First-principles data

compound, space group, theory, remark, result
CdSnSi2O7, "C2, No. 5", DFT-PBE, -, cell volume V 272.5 Å³; number of atoms in the cell 22; volume per atom 12.39 Å³
HfW2N3, "P2/m, No. 10", PET-OMat-S (machine-learned potential), -, cell volume V (Z = 2) 128.8 Å³
Ti2FeIr4Zn, "P4/mmm, No. 123", DFT-r2SCAN, -, cell volume V 113.1 Å³; number of atoms in the cell 8; volume per atom 14.14 Å³
YZn2GaAl, "Imm2, No. 44", MACE-MPA-0 (machine-learned potential), -, cell volume V 185.1 Å³; number of formula units Z 2
CoTi5N6, "C2/m, No. 12", DFT-r2SCAN, -, cell volume V 226.3 Å³; number of atoms in the cell 24; volume per atom 9.430 Å³
GaNbO3, "P-1, No. 2", DFT-r2SCAN, -, cell volume V (Z = 4) 216.4 Å³
LiNiIrF6, "P4_2nm, No. 102", r2SCAN+U, -, cell volume V (18 atoms) 200.9 Å³; volume per atom 11.16 Å³
ScRh4Ga3, "Pmmm, No. 47", MS-PBEl, -, cell volume V 113.9 Å³; number of atoms in the cell 8
CaSrTi2O6, Fm-3m, SevenNet-0 (machine-learned potential), -, cell volume V 480.6 Å³; number of formula units Z 4
ZrTi2Fe2Cu, I4mm, PET-OMat-S (machine-learned potential), -, cell volume V 347.4 Å³; number of formula units Z 4
indium sesquitelluride, "Imm2, No. 44", HSEsol, -, cell volume V (10 atoms) 352.1 Å³
MgMn3Te4, "P-43m, No. 215", DFT-PBEsol, not the ground state, cell volume V (8 atoms) 250.6 Å³